Simulation summary

Crystal, Space group, Functional, D_calc [g cm⁻³]
Y2Ni4PtAs3, #115, r2SCAN, 8.71